First-principles data

With r2SCAN+rVV10, we obtain for Bi4Te3Se3 (Cm) a volume per atom of 32.1 Å^3/atom. Calculations on trigonal RuCoLiF6 (P-31c, No. 163) with r2SCAN+U yield a volume per atom of 10.9 Å^3/atom. With PBEsol, we obtain for monoclinic TaBiBa2O6 (-0.75% uniaxial strain along [001]) a volume per atom of 15.5 Å^3/atom. With r2SCAN, we obtain for tetragonal Cu3Mg (I4/mmm, No. 139) a volume per atom of 12.9 Å^3/atom.